compound; symmetry; system; theory; result
Al6PtLa; P4/mmm; -; DFT-r2SCAN; "interband ε2 at 0.5 eV 45; interband ε2 at 0.75 eV 43; interband ε2 at 1 eV 33; interband ε2 at 1.25 eV 29; interband ε2 at 1.5 eV 26; interband ε2 at 2 eV 23"
IrRh2Co; Pmmm; 193Ir Mössbauer spectroscopy; DFT-r2SCAN; Ir IS vs. Ir metal 0.72 mm/s
Ti3IrO; Cmcm; -; DFT-r2SCAN; volume per atom 13 Å^3/atom
(001)-oriented Ti2Sb3S4 surface; P21/m; -; r2SCAN+D4; surface energy 0.1 J/m²
Pt5Ni4W; P4/mmm; -; r2SCAN + SOC; "anisotropy constant K 1.39 MJ/m³; magnetic anisotropy energy (MAE) 0.29 meV per magnetic atom"
Zr2Ni2GaSb; I-42d; holes; HSE06 + SOC; "600 K Seebeck coefficient when doped to 1e+18 carriers per cubic centimeter 589 uV/K; 600 K Seebeck coefficient when doped to 1e+19 carriers per cubic centimeter 536 uV/K; 600 K Seebeck coefficient when doped to 1e+20 carriers per cubic centimeter 340 uV/K; 600 K Seebeck coefficient when doped to 1e+21 carriers per cubic centimeter 155 uV/K"
C10H12N4OS; P-1; -; r2SCAN + SOC; "SOC-induced valence-band spin splitting 0.00 meV; spin-splitting parameter α of the valence band 0.00 eV Å; SOC-induced conduction-band spin splitting 0.00 meV; conduction-band spin-splitting constant α 0.00 eV Å"
GaNi3Te2; P63/mmc; -; r2SCAN+rVV10; "plasma frequency 4.02 eV; vF,rms 4.29 ×10⁵ m/s; interconnect figure of merit ρλ 14.4 ×10⁻¹⁶ Ω m²; minimum unscreened plasma frequency 1.62 eV; max. plasma freq. 4.79 eV; resistivity–mean free path product along the best axis 10.2 ×10⁻¹⁶ Ω m²"